Calculated properties

C₄H₂₀FO₄P (I4₁/a) by r2SCAN+rVV10 -> CBM effective mass 0.55 m₀
LaEuPd₄Si₄ (P4/mmm) by r²SCAN -> minimum Si–Si interatomic distance 2.41 Å, closest Pd–Si contact distance 2.47 Å, closest Eu–Si contact distance 3.25 Å, closest La–Si contact distance 3.25 Å
Ca₂P₂S₆ (P2₁/c) by r²SCAN -> V/N 22.2 Å³ per atom
Mg₃AgIn₂ (P4/mmm) by r²SCAN -> Re(ε) at 633 nm -30, ε2 at 633 nm 17
Cs₂PdAuBr₆ (I4/mmm) by r2SCAN+rVV10 -> maximum ρλ over the transport axes 164 ×10⁻¹⁶ Ω m²
Lu2O3 (C2/m) by r2SCAN0 -> E_f -3.83 eV/atom; vs observed: Lu2O3 (Ia-3): formation enthalpy = -1880 kJ/mol
Nb2MoB2 (P4/mbm) by r²SCAN -> reflection dip wavelength λ_dip 570 nm, R at the reflectance dip 52 %
amorphous La2Si2O7, Sn on Si's site, mean over sites by HSE (remark: this method missed its lab check; a learned potential made the glass) -> vertical (Franck–Condon) -2 → -1 transition level above the VBM 1.42 eV, vertical trap depth below the conduction band edge for q = -2 → -1 4.41 eV
Ca₄Hf₄O₁₁ (Pm) by r2SCAN + spin-orbit coupling (remark: The undoped crystal's own electrons and holes change the coefficient by 10 μV/K or more up to 10¹⁸ per cm³ at 900 K, and the second set's often at heavier doping and lower temperature too. Those values hang on the gap, and on giving electrons and holes the same relaxation time. r2SCAN usually makes a gap too narrow. HSE06 gives these bands a gap of 1.52 eV) -> intrinsic conductivity normalised by the relaxation time τ at 600 K 0.00055 ×10¹⁸ per Ω m s, intrinsic conductivity normalised by the relaxation time τ at 900 K 0.020 ×10¹⁸ per Ω m s
SrCu₂O₂ (I4₁/amd), uniaxial [001] strain of -1% by HSE03 -> theoretical band gap 3.03 eV; vs observed: unstrained SrCu2O2 (I41/amd): band gap = 3.3 eV (298 K)
ordered CdGeSb₁.₅P₀.₅ (C2) by r2SCAN+rVV10 -> V/N 28.6 Å³ per atom
Y₄Si₃ (I-43d), neutral O in an interstitial position, 28-atom supercell, Si-rich conditions by vdW-DF (remark: doubtful: it includes the strain energy of another functional's geometry) -> formation energy E_f -3.76 eV
FeAu₂CrS₄ (P-3m1) by r²SCAN -> EFG tensor eigenvalue Vzz for Fe 7.67 ×10²¹ V/m², asymmetry parameter η of the Fe EFG tensor 0.90, EFG tensor eigenvalue Vzz for Cr -0.71 ×10²¹ V/m², size of the Cr NMR quadrupolar coupling CQ 2.57 MHz, highest-frequency Cr NQR line 1.31 MHz
V₅Se₄ (I4/m) by GGA-PBEsol -> V/N 15.3 Å³ per atom
anatase TiO2 (I41/amd), Mg on Ti's site next to Y on Ti's site by HSE -> transition level ε(−/3−) measured from the VBM 1.45 eV, transition level ε(−/3−) measured down from the CBM 2.19 eV
Zr₃Ir₂PdAl₃ (P-62m) by r²SCAN -> V/N 17.4 Å³ per atom
BaCu₃S₃ (Pm-3n) by r²SCAN -> perceptual lightness L* 49, a* coordinate in CIELAB color space -2, CIELAB b* (+ yellow, − blue) -16, colour coordinate C* (CIELAB) 16
NpI₂Cl₃ (Imm2) by r2SCAN+rVV10 -> EFG tensor eigenvalue Vzz for I 22.0 ×10²¹ V/m², asymmetry parameter η of the I EFG tensor 0.04, size of the I NMR quadrupolar coupling CQ 366 MHz, highest-frequency I NQR line 110 MHz
Si₂H₇NS (Cc), (001)-plane biaxial strain: +0.75% by r2SCAN+rVV10 -> V/N 12.0 Å³ per atom
CaSn₂O₃ (Pnma) by r2SCAN + spin-orbit coupling -> spin splitting of the valence band 0.00 meV, valence-band spin-splitting strength αv 0.00 eV Å, CB spin splitting 0.00 meV, conduction-band spin-splitting coefficient α 0.00 eV Å
Ni₄PdPt (Amm2), double counting: fixed, kelvin: 600 by r2SCAN+DMFT at 600 K with a fixed double counting, paramagnetic -> Eg (DMFT, paramagnetic) 0.0 eV
Hg₆S₂Se₃Te (P3m1) by PET-OMat-S (machine-learned potential) -> V/N 30.5 Å³ per atom
Hg₂GeO₄ (Fddd) by r2SCAN shifted to the HSE06 gap -> long-wavelength index of refraction 2.07, clamped-ion dielectric permittivity ε(∞) 4.29, refractive index n (λ = 589 nm) 2.16, Δn (long-wavelength limit) 0.183, birefringence (λ = 589 nm) 0.178, direct-transition absorption onset at α = 1 × 10⁴ cm⁻¹ 2.85 eV
thallium pyrovanadate (P-3m1), (10-11) face, terminated by 2 O over Tl, from the bulk band edges by r²SCAN -> conduction band minimum below the vacuum level 3.16 eV
Rb₂Ag₂ThO₄ (C2/m) by r2SCAN+D4 -> V/N 19.3 Å³ per atom
C₁₆H₆Cl₁₄Si₂ (P-1) by r2SCAN+rVV10 -> E_above_hull 230 meV atom⁻¹, cohesion energy 4.72 eV/atom, ρ 1.90 g/cm³
C2H20CdN6O12S2 (P-1) by r2SCAN+rVV10 -> size of the S NMR quadrupolar coupling CQ 1.31 MHz, highest-frequency S NQR line 0.747 MHz
PdSb₂O₆ (P4₂/mnm), at T = 600 K by r²SCAN -> phononic part of the thermal conductivity 12 W/mK, lattice thermal conductivity without isotope scattering 12 W/mK, phonon thermal conductivity κph in grains of size 100 nm 8.0 W/mK, thermal diffusivity of the lattice 3.6 mm²/s, CV 3.19 MJ/(m³ K), heat-capacity-weighted relative anharmonic linewidth (% of phonon frequency) 2.0
Sr₆Pt(CN₂)₂N₃ (P2₁2₁2) by r²SCAN -> E_above_hull 0.0 meV atom⁻¹, cohesion energy 4.96 eV/atom, ρ 4.98 g/cm³, ΔHf (incl. SOC) -0.879 eV/atom
Au₄Cu₃In (I4/mmm), uniaxial [100] strain of +2.4% by r²SCAN -> DOS within ~0.2 eV of EF 0.308 states/eV per atom, stress along the uniaxial loading direction (positive for tension) 0.463 GPa
BaNi3Se4 (P6/mmm) by r²SCAN -> E_f -0.71 eV/atom
LiCa₂NSe (P4/mmm) by GGA-PBEsol -> lowest optical-branch frequency at the BZ center (negative for an imaginary mode) 107.3 cm⁻¹